r2SCAN+U gives orthorhombic CrO$_2$ (space group Cmcm) a magnetic moment of 0.00 μB per formula unit.
r2SCAN+rVV10 gives tetragonal Co$_3$Ta (space group I4/mmm) a net magnetic moment of 2.93 μB per formula unit.
r²SCAN gives rhombohedral Ag$_9$Sr$_3$S$_8$ (space group R3m) a magnetic moment of 0.00 μB per formula unit.
r2SCAN+rVV10 gives orthorhombic BiAlCdTe (space group Pmn2$_1$) a magnetic moment per formula unit of 0.00 μB.
MS-PBEl gives rhombohedral ErKS$_2$ (space group R$\bar{3}$m) (remark: not the ground state) a total magnetic moment per formula unit of 3.0 μB.
r²SCAN predicts that monoclinic MoBe$_2$ZnN$_4$ (space group P2$_1$) has a total magnetic moment of 0.00 μB per formula unit.
r²SCAN gives monoclinic Mo$_4$YN$_5$ (space group Pm) a net moment per formula unit of 0.00 μB.
r²SCAN gives orthorhombic Ti$_2$GeO$_2$ (space group Cmcm) (remark: the magnetic order is undecided) a magnetic moment of 0.04 μB/formula unit.
OFR2 predicts that orthorhombic Sn$_2$Fe$_5$Mn (space group Amm2) (remark: another spin order may be lower) has a total magnetic moment of 13.32 μB per formula unit.
PBE gives rhombohedral LaScB$_2$O$_6$ (space group R$\bar{3}$) a net moment of 0.00 μB/formula unit.
r²SCAN predicts that PtSO4 (space group C2/c) has a magnetic moment per formula unit of 0.00 μB.
r²SCAN gives Sr2ZrTiO6 (space group Fm-3m) a total magnetic moment per formula unit of 0.00 μB.